Calculated properties

When rhombohedral K3CeNp3S8 [#166] is calculated with r2SCAN+rVV10, the DOS(EF) (with SOC) is 0.58 per eV per atom.
When the (100) orthorhombic Sc5BiSe4 surface [#71] (7.8 Å film) is calculated with r2SCAN+SOC, the E_surf is 0.8 J/m².
When cubic Ca6ZrSe8 [#225] (-0.75% biaxial strain in the (001) plane) is calculated with PET-MAD-S 1.6 (machine-learned potential), the lowest optical phonon frequency at Γ (imaginary shown as negative) is 70.18 cm⁻¹.
We ran r²SCAN on orthorhombic Cd2BeO3 [#36] and found that its average volume of cadmium atoms by Bader partitioning is 15.5 Å3, its average volume of beryllium atoms by Bader partitioning is 1.4 Å3 and its average volume of oxygen atoms by Bader partitioning is 13.3 Å3.
We ran r2SCAN+rVV10 with HSE06 band edges on Be vacancy in α-BeCl2 [Ibam] and found that its (0/1+) level relative to the valence band maximum is 0.47 eV, its (0/1+) level's depth below the conduction band minimum is 7.38 eV, its (2−/1−) level relative to the valence band maximum is 4.41 eV and its (2−/1−) level's depth below the conduction band minimum is 3.44 eV.
We ran r²SCAN on monoclinic ScRhP [#11] and found that its imaginary dielectric function ε2 (interband only) at 3 eV is 16 and its imaginary dielectric function ε2 (interband only) at 5 eV is 8.6.
We ran r²SCAN on the (001) monoclinic ordered Mg0.75Zn1.25PtO4 surface [#3] (remark: may be polar) and found that its E_surf is 1.7 J/m².
When hole carriers in rhombohedral SiP (silicon monophosphide) [#166] is calculated with HSE06 + spin-orbit coupling, the Seebeck coefficient (1e+18 cm⁻³ doping, 600 K) is 525 uV/K, the Seebeck coefficient (1e+19 cm⁻³ doping, 600 K) is 328 uV/K and the Seebeck coefficient (1e+20 cm⁻³ doping, 600 K) is 144 uV/K.
We ran r2SCAN+rVV10 and r2SCAN on trigonal ordered MoTe0.5Se1.5 [#156] and found that its Fröhlich polaron constant α of conduction electrons is 0.059, its e⁻ polaron binding energy is 1.8 meV, its conduction-band polaron mass is 0.76 m0, its hole–LO-phonon Fröhlich coupling αh is 0.068, its stabilisation energy of the hole polaron is 2.1 meV and its polaron mass for holes is 1.2 m0.
We ran r2SCAN+rVV10 on P-62m NaO (10-10) covered by F-43m SiGe (110) and found that its W_sep is 2.03 J/m², its closest atomic contact across the interface is 1.63 Å and its interface dipole Δ is 2.72 eV.
When orthorhombic RuFeO3 [#38] is calculated with SevenNet-0 (machine-learned potential) (remark: not the ground state; doubtful: it relaxed to a cell whose proportions differ from the given one's by over 8%; without LO-TO splitting), the highest Γ-point phonon frequency is 467 cm⁻¹.
We ran GGA-PBEsol on orthorhombic BaCu4P2 [#65] and found that its electronic density of states near the Fermi level (within about 0.2 eV) is 0.374 states/eV per atom, its Hill shear modulus is 35.90 GPa, its Young's modulus (Voigt–Reuss–Hill average) is 93.64 GPa, its ν_VRH is 0.304, its vL (polycrystal) is 4.444 km s⁻¹ and its shear sound speed (polycrystalline) is 2.358 km s⁻¹.
We ran r2SCAN+rVV10 on monoclinic C14H18Cl2N2S2 [#14] and found that its hole effective mass at 7 degrees from the direction perpendicular to the bc plane is 4.9 m0, its hole effective mass at 7° from the c axis is 17 m0 and its b-axis hole effective mass is 29 m0.
We ran HSE on Mg on Si's site next to Sn on Si's site in α-quartz SiO2 [P3221] (remark: the host may rearrange around Mg_Si–Sn_Si(+2); the host may rearrange around Mg_Si(+1); a lower state of Mg_Si(+1) may be missing) and found that its binding energy of the complex ((Mg_Si–Sn_Si)^{••} formed from Mg_Si^{•} + Sn_Si^{×} + h⁺, energy released on pairing) is 0.71 eV.
When boron at an interstitial site (B_i) in orthorhombic Ta3W [#71] is calculated with r²SCAN, the excess volume of the cell with one added B atom over the pristine cell is 9.3 Å3 and the change in total cell magnetisation on addition of one boron atom is 0.00 μB.
We ran LAK on YIn2AlSb4 [I4/mmm] (remark: doubtful: it includes the strain energy of another functional's geometry) and found that its formation energy is -0.1 eV/atom.
We ran r²SCAN on orthorhombic V6W5Al [#71] and found that its electron occupation of the 3d subshell per vanadium atom is 3.9, its barycentre of the filled part of the V 3d band referenced to the Fermi energy is -1.70 eV, its electron occupation of the 5d subshell per tungsten atom is 5.1, its barycentre of the filled part of the W 5d band referenced to the Fermi energy is -2.24 eV, its electron occupation of the 3p subshell per aluminum atom is 2.6 and its barycentre of the filled part of the Al 3p band referenced to the Fermi energy is -2.99 eV.
We ran r²SCAN on orthorhombic YCuGa2 [#63] and found that its plasma frequency ωp is 4.16 eV, its root mean square (RMS) electron velocity on the Fermi surface is 5.52 ×10⁵ m/s, its bulk resistivity × electron mean free path is 17.1 ×10⁻¹⁶ Ω m², its minimum plasma energy ħω_p is 3.82 eV, its max. plasma freq. is 4.59 eV and its ρλ along the most favorable axis is 13.7 ×10⁻¹⁶ Ω m².
We ran r²SCAN on rhombohedral TiMo4Fe3 [#166] and found that its total magnetic moment per atom is 0.7 μ_B/atom.
We ran r²SCAN on hexagonal SrPdGa [#187] and found that its CIELAB lightness L* is 83, its a* coordinate in CIELAB color space is -5, its CIE b* is 8 and its C* is 10.
We ran GGA-PBEsol on the (10-10) trigonal Ba2SrS3 surface [#164] (15.2 Å film) and found that its E_vac − E_CBM is 2.3 eV.
We ran r²SCAN on YNbB3 [P21/m] and found that its formation energy is -0.7 eV/atom.
When orthorhombic ZrTaNi [#69] is calculated with r²SCAN, the mean atomic volume is 17 Å³ per atom.
We ran r2SCAN+rVV10 on monoclinic NaUI4 [#12] and found that its calculated smallest valence-to-conduction band separation at the same k-point is 0.77 eV and its calculated band gap including spin-orbit coupling is 0.55 eV.